Crystal; Symmetry; Theory; Result
rhombohedral BaRh6Ga12; R-3m; r2SCAN; "unscreened Drude plasma energy 3.34 eV; minimum unscreened plasma energy over polarizations 3.04 eV; lowest plasmon energy 14.51 eV; localised surface plasmon Q factor (−ε_1/ε_2) for 633 nm light 0.03; absorptance averaged over the solar spectrum in the opaque limit 44 %; luminous transmittance T_lum for a 10 nm thin film 26 %"
monoclinic La2NiSi2; C2/m; r2SCAN; "unscreened Drude plasma energy 1.66 eV; minimum unscreened plasma energy over polarizations 1.31 eV; lowest plasmon energy 13.78 eV; absorptance averaged over the solar spectrum in the opaque limit 50 %; luminous transmittance T_lum for a 10 nm thin film 29 %; hyperbolic window width 0.00 eV"
monoclinic Sr2Au2Ga; C2/c; r2SCAN; "unscreened Drude plasma energy 3.26 eV; minimum unscreened plasma energy over polarizations 2.94 eV; lowest plasmon energy 9.03 eV; localised surface plasmon Q factor (−ε_1/ε_2) for 633 nm light 0.84; absorptance averaged over the solar spectrum in the opaque limit 35 %; luminous transmittance T_lum for a 10 nm thin film 38 %"
Ca5Ag2Sn5; C2/m; r2SCAN; "unscreened Drude plasma energy 3.54 eV; minimum unscreened plasma energy over polarizations 3.45 eV; lowest plasmon energy 12.01 eV; absorptance averaged over the solar spectrum in the opaque limit 49 %; luminous transmittance T_lum for a 10 nm thin film 26 %; hyperbolic window width 0.00 eV"
trigonal BaSrCu2Ge2; P-3m1; r2SCAN; "unscreened Drude plasma energy 4.48 eV; minimum unscreened plasma energy over polarizations 1.42 eV; lowest plasmon energy 2.98 eV; extent of the optically clear region above the plasmon energy 0.00 eV; localised surface plasmon Q factor (−ε_1/ε_2) for 633 nm light 0.35; absorptance averaged over the solar spectrum in the opaque limit 44 %"
monoclinic Pd4Pt2Zn; C2/m; r2SCAN; "unscreened Drude plasma energy 3.88 eV; minimum unscreened plasma energy over polarizations 3.56 eV; localised surface plasmon Q factor (−ε_1/ε_2) for 633 nm light 0.85; absorptance averaged over the solar spectrum in the opaque limit 26 %; luminous transmittance T_lum for a 10 nm thin film 21 %; hyperbolic window width 0.00 eV"
rhombohedral BaSrPtAl; R3m; r2SCAN+rVV10; "unscreened Drude plasma energy 2.86 eV; minimum unscreened plasma energy over polarizations 1.83 eV; lowest plasmon energy 6.71 eV; localised surface plasmon Q factor (−ε_1/ε_2) for 633 nm light 0.84; absorptance averaged over the solar spectrum in the opaque limit 41 %; luminous transmittance T_lum for a 10 nm thin film 48 %"
orthorhombic ZrGa3Al2; Cmmm; r2SCAN; "unscreened Drude plasma energy 5.61 eV; minimum unscreened plasma energy over polarizations 4.99 eV; lowest plasmon energy 15.26 eV; localised surface plasmon Q factor (−ε_1/ε_2) for 633 nm light 0.18; absorptance averaged over the solar spectrum in the opaque limit 32 %; luminous transmittance T_lum for a 10 nm thin film 14 %"
hexagonal Ni3Pt; P63/mmc; r2SCAN; "unscreened Drude plasma energy 5.82 eV; localised surface plasmon Q factor (−ε_1/ε_2) for 633 nm light 0.76; absorptance averaged over the solar spectrum in the opaque limit 29 %; luminous transmittance T_lum for a 10 nm thin film 22 %; hyperbolic window width 0.00 eV; absorptive part ε_2 of the interband dielectric function averaged from 800 to 2500 nm 47"
rhombohedral CaScMg2Au4; R-3m; r2SCAN; "unscreened Drude plasma energy 5.70 eV; minimum unscreened plasma energy over polarizations 5.08 eV; lowest plasmon energy 11.22 eV; localised surface plasmon Q factor (−ε_1/ε_2) for 633 nm light 1.5; absorptance averaged over the solar spectrum in the opaque limit 24 %; luminous transmittance T_lum for a 10 nm thin film 44 %"
Y2Rh3Sb; P63/mmc; r2SCAN; "unscreened Drude plasma energy 2.64 eV; minimum unscreened plasma energy over polarizations 2.05 eV; lowest plasmon energy 15.15 eV; absorptance averaged over the solar spectrum in the opaque limit 42 %; luminous transmittance T_lum for a 10 nm thin film 18 %; hyperbolic window width 0.00 eV"
monoclinic Sc3AsTe2; C2/c; r2SCAN; "unscreened Drude plasma energy 3.31 eV; minimum unscreened plasma energy over polarizations 2.50 eV; lowest plasmon energy 16.78 eV; absorptance averaged over the solar spectrum in the opaque limit 61 %; luminous transmittance T_lum for a 10 nm thin film 55 %; hyperbolic window width 0.00 eV"
tetragonal La2Pd4Pt2Ge; I4/mmm; r2SCAN; "unscreened Drude plasma energy 2.43 eV; minimum unscreened plasma energy over polarizations 2.11 eV; lowest plasmon energy 10.80 eV; absorptance averaged over the solar spectrum in the opaque limit 46 %; luminous transmittance T_lum for a 10 nm thin film 29 %; hyperbolic window width 0.00 eV"
tetragonal Ca5Mg4Zn; P4/mmm; r2SCAN; "unscreened Drude plasma energy 5.38 eV; lowest plasmon energy 10.14 eV; localised surface plasmon Q factor (−ε_1/ε_2) for 633 nm light 0.65; absorptance averaged over the solar spectrum in the opaque limit 30 %; luminous transmittance T_lum for a 10 nm thin film 41 %; hyperbolic window width 0.00 eV"
CaCu5-type ThNi5; -; r2SCAN; "unscreened Drude plasma energy 3.77 eV; minimum unscreened plasma energy over polarizations 3.49 eV; lowest plasmon energy 9.44 eV; localised surface plasmon Q factor (−ε_1/ε_2) for 633 nm light 0.27; absorptance averaged over the solar spectrum in the opaque limit 36 %; luminous transmittance T_lum for a 10 nm thin film 18 %"
tetragonal CuAuZn2; I-4m2; r2SCAN; "unscreened Drude plasma energy 7.92 eV; minimum unscreened plasma energy over polarizations 6.44 eV; localised surface plasmon Q factor (−ε_1/ε_2) for 633 nm light 0.88; absorptance averaged over the solar spectrum in the opaque limit 24 %; luminous transmittance T_lum for a 10 nm thin film 24 %; hyperbolic window width 0.00 eV"